Computed values

CCo$_2$Ga$_2$La$_2$ (C2/m, #12) was studied in r2SCAN (remark: The state that began with all its spins parallel has lost its moments, and lies 25 meV per spin above this order in r2SCAN, which is far less than parallel spins do in the model. So its spins don't follow the model, and none of these values can be relied on), where its Θ$_{CW}$ equals -202 K.
Within r2SCAN + spin-orbit coupling, C$_{12}$H$_{10}$MnN$_4$O$_{10}$ (C2/c, #15) is found to have a MAE per unit volume of 0.025 MJ/m³ and a magneto-crystalline anisotropy energy E$_{MCA}$ of 0.053 meV per magnetic atom.